compound  symmetry  theory  result
Ga3B2As5  I-4m2  DFT (r2SCAN)  density 5.333 g/cm3; mean NN distance 2.286 angstrom; unit-cell parameter a 3.728 angstrom; unit-cell edge length c 27.13 angstrom; avg. NN distance at the Ga site (4 neighbors) 2.394 angstrom
ε-Ag₂V₄O₁₁  -  an optimally tuned hybrid (PBE-based, with a spin-orbit correction)  computed lowest direct band gap minus fundamental band gap from the optimally tuned hybrid 0.18 eV
Ba2CaO3  P-3m1  DFT (r2SCAN)  m_e* (DOS) 1.3 mₑ; effective density of states for electrons at room temperature 3.6e+19 cm⁻³; energy of the next conduction band above the lowest one 1.62 eV; hole eff. mass 2.5 mₑ; DOS effective mass m*_DOS (holes) 6.6 mₑ; hole effective density of states (Nv) at room temperature 4.2e+20 cm⁻³
Nb3Pb on H-terminated diamond(110)  -  DFT (r2SCAN)  specific interfacial energy 0.37 J m⁻²